crystal  space group  functional  unit cell volume [Å³]  number of formula units Z  volume per atom [Å³]
alpha-trimagnesium dibismuthide  P-3m1  rev-vdW-DF2  140.9  1  28.17